Computed values

tetragonal SnSiO4 (No. 119); PBEsol; unit cell volume: 134.5 Å³; number of formula units Z: 2
tetragonal Sr2ZrSnO6 (No. 87); PET-MAD-S 1.6 (machine-learned potential); cell volume V: 272.0 Å³; number of formula units Z: 2; volume per atom: 13.60 Å³